Q: What does r²SCAN+rVV10 give for melt-quenched amorphous Al₀.₅₂Hf₀.₄₈O₁.₇₄ (remark: a learned potential made the glass; this method failed its lab check; its conductivities tend to be low)?
A: The Allen-Feldman thermal conductivity (600 K) is 1.10 W/(m K).

Task: estimate the r²SCAN+rVV10 result for amorphous Hf58La28Si8Ba6 oxide (remark: a learned potential made the glass; this method failed its lab check; its conductivities tend to be low).
Answer: Allen-Feldman thermal conductivity (100 K) 0.374 W/(m K), Allen-Feldman thermal conductivity (150 K) 0.497 W/(m K), Allen-Feldman thermal conductivity (200 K) 0.586 W/(m K), Allen-Feldman thermal conductivity (250 K) 0.649 W/(m K), Allen-Feldman thermal conductivity (400 K) 0.747 W/(m K) and Allen-Feldman thermal conductivity (500 K) 0.777 W/(m K)

Task: estimate the r²SCAN+rVV10 result for melt-quenched amorphous In₀.₅Zn₀.₅O₁.₂₅ (remark: a learned potential made the glass; this method failed its lab check; its conductivities tend to be low).
Answer: Allen-Feldman thermal conductivity (100 K) 0.474 W/(m K), Allen-Feldman thermal conductivity (150 K) 0.609 W/(m K), Allen-Feldman thermal conductivity (200 K) 0.700 W/(m K), Allen-Feldman thermal conductivity (250 K) 0.761 W/(m K), Allen-Feldman thermal conductivity (400 K) 0.851 W/(m K) and Allen-Feldman thermal conductivity (500 K) 0.877 W/(m K)

Q: What does r²SCAN+rVV10 give for melt-quenched amorphous As₁₇Se₈₃ (remark: a learned potential made the glass; this method failed its lab check; its conductivities tend to be low)?
A: The Allen-Feldman thermal conductivity (100 K) is 0.130 W/(m K), the Allen-Feldman thermal conductivity (150 K) is 0.137 W/(m K), the Allen-Feldman thermal conductivity (200 K) is 0.140 W/(m K), the Allen-Feldman thermal conductivity (250 K) is 0.141 W/(m K), the Allen-Feldman thermal conductivity (400 K) is 0.143 W/(m K) and the Allen-Feldman thermal conductivity (500 K) is 0.143 W/(m K).